La2Pt5Zn5 (#47)
functional: r2SCAN
formation energy: -0.82 eV per atom

CsSmZnTe3 (Cmcm), (001) surface, ending in half a plane of CsZnTe over Te, from the bulk band edges
functional: HSE06
remark: 4f levels left out
surface ionization energy: 4.79 eV

GaBF4 (#62)
functional: r2SCAN
rms displacement at 298 K (F, a): 0.244 Å
rms displacement at 298 K (F, b): 0.222 Å
rms displacement at 298 K (F, c): 0.233 Å

KSrCoH6 (F-43m), Ba on K's site, in equilibrium with the phases into which the crystal would decompose
functional: r²SCAN with HSE06 band edges
formation energy with Fermi level in mid gap: -1.17 eV

Li4Ca3Si2N6 (#12)
functional: r2SCAN
mean phonon frequency (Li): 459 cm-1
mean phonon frequency (Ca): 200 cm-1
mean phonon frequency (Si): 509 cm-1
mean phonon frequency (N): 506 cm-1

BaAg4Al (#187)
functional: r2SCAN
volume: 22.5 Å³ per atom

MnPd4Ag3 (#139)
functional: r2SCAN
resistivity times mean free path along worst axis: 14.9 ×10⁻¹⁶ Ω m²
spin polarisation of current: 40 %

Ba2Cu(AsO4)2 (#12), T/K = 300
functional: r2SCAN
lattice thermal conductivity within one 100 nm grain (a): 1.6 W/(m K)
lattice thermal conductivity within one 100 nm grain (b): 2.3 W/(m K)
lattice thermal conductivity within one 100 nm grain (c): 1.7 W/(m K)

In2TeS (#31)
functional: HSE06
remark: doubtful: it includes the strain energy of another functional's geometry
energy of mixing from InS and InTe in the Pnnm structure: 13.82 meV/atom

wurtzite ZnTe (P63mc), +2% uniaxial strain along [11-20], other dimensions held
functional: rMGGAC
mean electron effective mass: 0.24 electron masses
observed: unstrained ZnTe (F-43m): electron mass = 0.12 m_e (average weighted mass)

silver aluminum oxide (AgAlO2) (#194), n-type carriers
functional: HSE06 with spin–orbit coupling
Seebeck coefficient at 600 K (doping 1e+18 per cm³): -533 μV/K
Seebeck coefficient at 600 K (doping 1e+19 per cm³): -336 μV/K
Seebeck coefficient at 600 K (doping 1e+20 per cm³): -156 μV/K

ZnVSiO5 (#2)
functional: r²SCAN+U
effective density of valence states at 300 K: 3e+20 per cm³
distance to the next valence band of its spin: 0.02 eV
distance to the valence top of the other spin: 1.28 eV

BaCaMgSb2 (Cmc21), electrons
functional: HSE06 with spin–orbit coupling
Seebeck coefficient at 600 K (doping 1e+18 per cm³): -464 μV/K
Seebeck coefficient at 600 K (doping 1e+19 per cm³): -271 μV/K
Seebeck coefficient at 600 K (doping 1e+20 per cm³): -108 μV/K

LaAg8Te6 (#148), Sb incorporated on the Ag sublattice (Sb(Ag)) (7-fold site), substitution level 1/16
functional: r2SCAN
substitution energy: 0.27 eV

Cs2ThAt6 (#225)
functional: r²SCAN shifted to the HSE06 gap with spin–orbit coupling
refractive index at long wavelengths: 2.16
electronic permittivity: 4.66
refractive index at 589 nm: 2.33
onset of direct absorption at 1 per μm: 2.78 eV
calculated onset above band gap: 0.08 eV
onset of direct absorption at 10 per μm: 3.06 eV

Mn3Te4 (Cmmm), double counting: following, bands: pbesol, kelvin: 600
functional: PBEsol+DMFT at 600 K
magnetic ions' share of the states at the poorer edge of the gap by DMFT, taken as 0 if there is no gap or a wide band sets it: 0.00 %

C2H4ClF6OSb (#14)
functional: r²SCAN+rVV10
field gradient Vzz (Sb): -2.35 ×10²¹ V/m²
field gradient's asymmetry (Sb): 0.93
quadrupole coupling size (Sb): 30.9 MHz
highest NQR line (Sb): 8.25 MHz
field gradient Vzz (O): 12.4 ×10²¹ V/m²
field gradient's asymmetry (O): 0.48

Y6PdZn (#139)
functional: r2SCAN
log moment slope with log volume: -0.13
hydrostatic bulk modulus: 51.2 GPa

Sr2MnReO6 (#14)
functional: r²SCAN+U
log moment slope with log volume: 0.43
hydrostatic bulk modulus: 136 GPa

Ga2MoO6 (#136)
functional: TASK
calculated excess of the least direct gap over the band gap in TASK: 0.00 eV

Ba3Rh2Sn3 (#63)
functional: r2SCAN
field gradient Vzz (Rh): 5.18 ×10²¹ V/m²
field gradient's asymmetry (Rh): 0.66

MnFe (#51)
functional: r2SCAN
volume: 13.3 Å³ per atom

K2Fe(SO4)2·2H2O (P-1)
functional: r²SCAN+U
rms displacement along one axis at 0 K (K): 0.064 Å
rms displacement along one axis at 0 K (Fe): 0.047 Å
rms displacement along one axis at 0 K (H): 0.145 Å
rms displacement along one axis at 0 K (S): 0.046 Å
rms displacement along one axis at 0 K (O): 0.068 Å

Sr3Zn2Ga3 (#63)
functional: r2SCAN
permittivity at 633 nm (ε1): -4.3
permittivity at 633 nm (ε2): 18